DFT results

a learned potential, quasi-harmonic to first order, on a structure that the potential relaxed and DFT didn't predicts that Ru4BaSb12 in Im-3, No. 204 has an average linear thermal expansion coefficient at 300 K (machine-learning potential) of 8.6 ×10⁻⁶ K⁻¹, a mean linear thermal expansion coefficient from 300 to 1000 K predicted by a machine-learning potential of 8.9 ×10⁻⁶ K⁻¹, an average Grüneisen parameter at 300 K from a machine-learning potential of 1.60, a constant-volume temperature derivative of pressure at 300 K from a machine-learned force field of 2.68 MPa/K, an a-axis CTE at 300 K (MLIP) of 8.6 ×10⁻⁶ K⁻¹ and an α_b (300 K, MLIP) of 8.6 ×10⁻⁶ K⁻¹. a learned potential, quasi-harmonic to first order, on a structure that the potential relaxed and DFT didn't predicts that InSc2Li in Fm-3m, No. 225 has an average linear thermal expansion coefficient at 300 K (machine-learning potential) of 12.4 ×10⁻⁶ K⁻¹, a mean linear thermal expansion coefficient from 300 to 1000 K predicted by a machine-learning potential of 13.1 ×10⁻⁶ K⁻¹, an average Grüneisen parameter at 300 K from a machine-learning potential of 1.25, a constant-volume temperature derivative of pressure at 300 K from a machine-learned force field of 2.24 MPa/K, an a-axis CTE at 300 K (MLIP) of 12.4 ×10⁻⁶ K⁻¹ and an α_b (300 K, MLIP) of 12.4 ×10⁻⁶ K⁻¹. a learned potential, quasi-harmonic to first order, on a structure that the potential relaxed and DFT didn't predicts that GaZn2Rh5B2 in P4/mbm, No. 127 has an average linear thermal expansion coefficient at 300 K (machine-learning potential) of 9.8 ×10⁻⁶ K⁻¹, a mean linear thermal expansion coefficient from 300 to 1000 K predicted by a machine-learning potential of 10.6 ×10⁻⁶ K⁻¹, an average Grüneisen parameter at 300 K from a machine-learning potential of 2.12, a constant-volume temperature derivative of pressure at 300 K from a machine-learned force field of 6.32 MPa/K, an a-axis CTE at 300 K (MLIP) of 11.0 ×10⁻⁶ K⁻¹ and an α_b (300 K, MLIP) of 11.0 ×10⁻⁶ K⁻¹. PET-OMat, quasi-harmonic to first order (on a structure that the potential relaxed and DFT didn't) gives AcB2C2 in P4/mbm, No. 127 an average linear thermal expansion coefficient at 300 K (machine-learning potential) of 5.1 ×10⁻⁶ K⁻¹, a mean linear thermal expansion coefficient from 300 to 1000 K predicted by a machine-learning potential of 6.6 ×10⁻⁶ K⁻¹, an average Grüneisen parameter at 300 K from a machine-learning potential of 1.11, an a-axis CTE at 300 K (MLIP) of 1.6 ×10⁻⁶ K⁻¹, an α_b (300 K, MLIP) of 1.6 ×10⁻⁶ K⁻¹ and an axial thermal expansivity (1/c)(dc/dT) at 300 K from an ML potential of 12.3 ×10⁻⁶ K⁻¹. a learned potential, quasi-harmonic to first order, on a structure that the potential relaxed and DFT didn't predicts that BeB2C2 in Pbcm has an average linear thermal expansion coefficient at 300 K (machine-learning potential) of 4.0 ×10⁻⁶ K⁻¹, a mean linear thermal expansion coefficient from 300 to 1000 K predicted by a machine-learning potential of 6.4 ×10⁻⁶ K⁻¹, an average Grüneisen parameter at 300 K from a machine-learning potential of 0.75, a constant-volume temperature derivative of pressure at 300 K from a machine-learned force field of 1.78 MPa/K, an a-axis CTE at 300 K (MLIP) of 1.1 ×10⁻⁶ K⁻¹ and an α_b (300 K, MLIP) of 10.1 ×10⁻⁶ K⁻¹. PET-OMAD, quasi-harmonic to first order, on a structure that the potential relaxed and DFT didn't gives RhYP in P6_3/mmc, No. 194 an average linear thermal expansion coefficient at 300 K (machine-learning potential) of 8.3 ×10⁻⁶ K⁻¹, a mean linear thermal expansion coefficient from 300 to 1000 K predicted by a machine-learning potential of 8.8 ×10⁻⁶ K⁻¹, an average Grüneisen parameter at 300 K from a machine-learning potential of 1.44, a constant-volume temperature derivative of pressure at 300 K from a machine-learned force field of 3.07 MPa/K, an a-axis CTE at 300 K (MLIP) of 9.0 ×10⁻⁶ K⁻¹ and an α_b (300 K, MLIP) of 9.0 ×10⁻⁶ K⁻¹. a learned potential, quasi-harmonic to first order, on a structure that the potential relaxed and DFT didn't gives Al7Pd3 in Im-3m, No. 229 an average linear thermal expansion coefficient at 300 K (machine-learning potential) of 8.8 ×10⁻⁶ K⁻¹, a mean linear thermal expansion coefficient from 300 to 1000 K predicted by a machine-learning potential of 9.6 ×10⁻⁶ K⁻¹, an average Grüneisen parameter at 300 K from a machine-learning potential of 1.38, a constant-volume temperature derivative of pressure at 300 K from a machine-learned force field of 3.15 MPa/K, an a-axis CTE at 300 K (MLIP) of 8.8 ×10⁻⁶ K⁻¹ and an α_b (300 K, MLIP) of 8.8 ×10⁻⁶ K⁻¹. PET-OMat, quasi-harmonic to first order (on a structure that the potential relaxed and DFT didn't) gives Ti2HfC in Cmmm, No. 65 an average linear thermal expansion coefficient at 300 K (machine-learning potential) of -1.8 ×10⁻⁶ K⁻¹, a mean linear thermal expansion coefficient from 300 to 1000 K predicted by a machine-learning potential of -1.3 ×10⁻⁶ K⁻¹, an average Grüneisen parameter at 300 K from a machine-learning potential of -0.30, an a-axis CTE at 300 K (MLIP) of 5.8 ×10⁻⁶ K⁻¹, an α_b (300 K, MLIP) of -7.8 ×10⁻⁶ K⁻¹ and an axial thermal expansivity (1/c)(dc/dT) at 300 K from an ML potential of -3.2 ×10⁻⁶ K⁻¹. a learned potential, quasi-harmonic to first order, on a structure that the potential relaxed and DFT didn't gives Ga3Nb2Hf3H in P6_3/mcm, No. 193 an average linear thermal expansion coefficient at 300 K (machine-learning potential) of 10.2 ×10⁻⁶ K⁻¹, a mean linear thermal expansion coefficient from 300 to 1000 K predicted by a machine-learning potential of 11.2 ×10⁻⁶ K⁻¹, an average Grüneisen parameter at 300 K from a machine-learning potential of 1.95, a constant-volume temperature derivative of pressure at 300 K from a machine-learned force field of 4.49 MPa/K, an a-axis CTE at 300 K (MLIP) of 9.7 ×10⁻⁶ K⁻¹ and an α_b (300 K, MLIP) of 9.7 ×10⁻⁶ K⁻¹. a learned potential, quasi-harmonic to first order, on a structure that the potential relaxed and DFT didn't gives Pd2Y2Li in P4/mbm, No. 127 an average linear thermal expansion coefficient at 300 K (machine-learning potential) of 10.5 ×10⁻⁶ K⁻¹, a mean linear thermal expansion coefficient from 300 to 1000 K predicted by a machine-learning potential of 10.9 ×10⁻⁶ K⁻¹, an average Grüneisen parameter at 300 K from a machine-learning potential of 1.22, a constant-volume temperature derivative of pressure at 300 K from a machine-learned force field of 2.23 MPa/K, an a-axis CTE at 300 K (MLIP) of 14.6 ×10⁻⁶ K⁻¹ and an α_b (300 K, MLIP) of 14.6 ×10⁻⁶ K⁻¹. a learned potential, quasi-harmonic to first order, on a structure that the potential relaxed and DFT didn't predicts that Ga3Mo2Ti3H in P6_3/mcm, No. 193 has an average linear thermal expansion coefficient at 300 K (machine-learning potential) of 11.2 ×10⁻⁶ K⁻¹, a mean linear thermal expansion coefficient from 300 to 1000 K predicted by a machine-learning potential of 12.3 ×10⁻⁶ K⁻¹, an average Grüneisen parameter at 300 K from a machine-learning potential of 2.08, a constant-volume temperature derivative of pressure at 300 K from a machine-learned force field of 5.34 MPa/K, an a-axis CTE at 300 K (MLIP) of 10.4 ×10⁻⁶ K⁻¹ and an α_b (300 K, MLIP) of 10.4 ×10⁻⁶ K⁻¹. PET-OMAD, quasi-harmonic to first order (on a structure that the potential relaxed and DFT didn't) predicts that YLi2NaP2 in P-3m1, No. 164 has an average linear thermal expansion coefficient at 300 K (machine-learning potential) of 27.9 ×10⁻⁶ K⁻¹, an average Grüneisen parameter at 300 K from a machine-learning potential of 1.61, an a-axis CTE at 300 K (MLIP) of 14.3 ×10⁻⁶ K⁻¹, an α_b (300 K, MLIP) of 14.3 ×10⁻⁶ K⁻¹ and an axial thermal expansivity (1/c)(dc/dT) at 300 K from an ML potential of 55.0 ×10⁻⁶ K⁻¹. a learned potential, quasi-harmonic to first order, on a structure that the potential relaxed and DFT didn't predicts that ZrLaP2 in R-3m, No. 166 has an average linear thermal expansion coefficient at 300 K (machine-learning potential) of 7.8 ×10⁻⁶ K⁻¹, a mean linear thermal expansion coefficient from 300 to 1000 K predicted by a machine-learning potential of 8.3 ×10⁻⁶ K⁻¹, an average Grüneisen parameter at 300 K from a machine-learning potential of 1.52, a constant-volume temperature derivative of pressure at 300 K from a machine-learned force field of 2.59 MPa/K, an a-axis CTE at 300 K (MLIP) of 9.1 ×10⁻⁶ K⁻¹ and an α_b (300 K, MLIP) of 9.1 ×10⁻⁶ K⁻¹. PET-OMAD, quasi-harmonic to first order (on a structure that the potential relaxed and DFT didn't) gives Rh2Te3 in R-3c an average linear thermal expansion coefficient at 300 K (machine-learning potential) of 8.1 ×10⁻⁶ K⁻¹, an a-axis CTE at 300 K (MLIP) of 16.5 ×10⁻⁶ K⁻¹, an α_b (300 K, MLIP) of 16.5 ×10⁻⁶ K⁻¹ and an axial thermal expansivity (1/c)(dc/dT) at 300 K from an ML potential of -8.7 ×10⁻⁶ K⁻¹. a learned potential, quasi-harmonic to first order, on a structure that the potential relaxed and DFT didn't gives Pd2Y2H in P4/mmm, No. 123 an average linear thermal expansion coefficient at 300 K (machine-learning potential) of 13.0 ×10⁻⁶ K⁻¹, a mean linear thermal expansion coefficient from 300 to 1000 K predicted by a machine-learning potential of 14.1 ×10⁻⁶ K⁻¹, an average Grüneisen parameter at 300 K from a machine-learning potential of 1.89, a constant-volume temperature derivative of pressure at 300 K from a machine-learned force field of 3.82 MPa/K, an a-axis CTE at 300 K (MLIP) of 12.8 ×10⁻⁶ K⁻¹ and an α_b (300 K, MLIP) of 12.8 ×10⁻⁶ K⁻¹. a learned potential, quasi-harmonic to first order, on a structure that the potential relaxed and DFT didn't gives Zn3PdPrCa in R3m, No. 160 an average linear thermal expansion coefficient at 300 K (machine-learning potential) of 19.5 ×10⁻⁶ K⁻¹, an average Grüneisen parameter at 300 K from a machine-learning potential of 1.98, a constant-volume temperature derivative of pressure at 300 K from a machine-learned force field of 4.04 MPa/K, an a-axis CTE at 300 K (MLIP) of 18.2 ×10⁻⁶ K⁻¹, an α_b (300 K, MLIP) of 18.2 ×10⁻⁶ K⁻¹ and an axial thermal expansivity (1/c)(dc/dT) at 300 K from an ML potential of 22.0 ×10⁻⁶ K⁻¹. a learned potential, quasi-harmonic to first order, on a structure that the potential relaxed and DFT didn't gives Sr2K5P3 in P6_3mc, No. 186 an average linear thermal expansion coefficient at 300 K (machine-learning potential) of 22.7 ×10⁻⁶ K⁻¹, an average Grüneisen parameter at 300 K from a machine-learning potential of 1.28, a constant-volume temperature derivative of pressure at 300 K from a machine-learned force field of 1.65 MPa/K, an a-axis CTE at 300 K (MLIP) of 23.1 ×10⁻⁶ K⁻¹, an α_b (300 K, MLIP) of 23.1 ×10⁻⁶ K⁻¹ and an axial thermal expansivity (1/c)(dc/dT) at 300 K from an ML potential of 21.8 ×10⁻⁶ K⁻¹. a learned potential, quasi-harmonic to first order, on a structure that the potential relaxed and DFT didn't gives NaKTe in Pnma, No. 62 an average linear thermal expansion coefficient at 300 K (machine-learning potential) of 29.3 ×10⁻⁶ K⁻¹, an average Grüneisen parameter at 300 K from a machine-learning potential of 1.42, a constant-volume temperature derivative of pressure at 300 K from a machine-learned force field of 1.73 MPa/K, an a-axis CTE at 300 K (MLIP) of 30.2 ×10⁻⁶ K⁻¹, an α_b (300 K, MLIP) of 38.1 ×10⁻⁶ K⁻¹ and an axial thermal expansivity (1/c)(dc/dT) at 300 K from an ML potential of 19.5 ×10⁻⁶ K⁻¹. PET-OMAD, quasi-harmonic to first order (on a structure that the potential relaxed and DFT didn't) gives AuGa in Pnma an average linear thermal expansion coefficient at 300 K (machine-learning potential) of 19.9 ×10⁻⁶ K⁻¹, an a-axis CTE at 300 K (MLIP) of 21.2 ×10⁻⁶ K⁻¹, an α_b (300 K, MLIP) of 21.7 ×10⁻⁶ K⁻¹ and an axial thermal expansivity (1/c)(dc/dT) at 300 K from an ML potential of 16.9 ×10⁻⁶ K⁻¹. a learned potential, quasi-harmonic to first order, on a structure that the potential relaxed and DFT didn't predicts that Be2LuB6 in Immm, No. 71 has an average linear thermal expansion coefficient at 300 K (machine-learning potential) of 7.6 ×10⁻⁶ K⁻¹, a mean linear thermal expansion coefficient from 300 to 1000 K predicted by a machine-learning potential of 10.1 ×10⁻⁶ K⁻¹, an average Grüneisen parameter at 300 K from a machine-learning potential of 1.28, a constant-volume temperature derivative of pressure at 300 K from a machine-learned force field of 3.91 MPa/K, an a-axis CTE at 300 K (MLIP) of 7.0 ×10⁻⁶ K⁻¹ and an α_b (300 K, MLIP) of 13.5 ×10⁻⁶ K⁻¹. PET-OMAD, quasi-harmonic to first order, on a structure that the potential relaxed and DFT didn't gives CaAuCd in P-62m an average linear thermal expansion coefficient at 300 K (machine-learning potential) of 19.4 ×10⁻⁶ K⁻¹, an a-axis CTE at 300 K (MLIP) of 17.8 ×10⁻⁶ K⁻¹, an α_b (300 K, MLIP) of 17.8 ×10⁻⁶ K⁻¹ and an axial thermal expansivity (1/c)(dc/dT) at 300 K from an ML potential of 22.8 ×10⁻⁶ K⁻¹. a learned potential, quasi-harmonic to first order, on a structure that the potential relaxed and DFT didn't predicts that Bi2Rh2Dy2Li in P-4m2, No. 115 has an average linear thermal expansion coefficient at 300 K (machine-learning potential) of 13.2 ×10⁻⁶ K⁻¹, a mean linear thermal expansion coefficient from 300 to 1000 K predicted by a machine-learning potential of 13.5 ×10⁻⁶ K⁻¹, an average Grüneisen parameter at 300 K from a machine-learning potential of 1.99, a constant-volume temperature derivative of pressure at 300 K from a machine-learned force field of 3.76 MPa/K, an a-axis CTE at 300 K (MLIP) of 12.8 ×10⁻⁶ K⁻¹ and an α_b (300 K, MLIP) of 12.8 ×10⁻⁶ K⁻¹. a learned potential, quasi-harmonic to first order, on a structure that the potential relaxed and DFT didn't gives In6TlHo in P4/mmm, No. 123 an average linear thermal expansion coefficient at 300 K (machine-learning potential) of 23.8 ×10⁻⁶ K⁻¹, an average Grüneisen parameter at 300 K from a machine-learning potential of 2.16, a constant-volume temperature derivative of pressure at 300 K from a machine-learned force field of 3.52 MPa/K, an a-axis CTE at 300 K (MLIP) of 28.9 ×10⁻⁶ K⁻¹, an α_b (300 K, MLIP) of 28.9 ×10⁻⁶ K⁻¹ and an axial thermal expansivity (1/c)(dc/dT) at 300 K from an ML potential of 13.6 ×10⁻⁶ K⁻¹. a learned potential, quasi-harmonic to first order, on a structure that the potential relaxed and DFT didn't gives Rh2MgLa in Fm-3m, No. 225 an average linear thermal expansion coefficient at 300 K (machine-learning potential) of 12.1 ×10⁻⁶ K⁻¹, a mean linear thermal expansion coefficient from 300 to 1000 K predicted by a machine-learning potential of 12.5 ×10⁻⁶ K⁻¹, an average Grüneisen parameter at 300 K from a machine-learning potential of 1.76, a constant-volume temperature derivative of pressure at 300 K from a machine-learned force field of 3.73 MPa/K, an a-axis CTE at 300 K (MLIP) of 12.1 ×10⁻⁶ K⁻¹ and an α_b (300 K, MLIP) of 12.1 ×10⁻⁶ K⁻¹.